We ran PET-OMat-S (machine-learned potential) on CaPb2Te2Se (#71) and found that its unit cell volume is 394.3 Å³, its number of formula units Z is 2 and its volume per atom is 32.86 Å³.

We ran HSEsol on Rb2ThI6 (#225) and found that its cell volume is 1686 Å³ and its number of formula units Z is 4.

When La4Ni2GaGe4 (#12) is calculated with r2SCAN, the volume of the conventional unit cell is 489.1 Å³ and the number of formula units Z is 2.

We ran MACE-MPA-0 (machine-learned potential) on Ir2ZnGa (#123) and found that its cell volume V is 55.90 Å³, its number of formula units Z is 1 and its volume per atom is 13.98 Å³.